Computed values

Compound, Symmetry, System, Method, Density of states within about 0.2 eV of the Fermi energy [states/eV per atom]
TaSnSe4, #12, "two-dimensional structure, 1 monolayer", rVV10, 0.473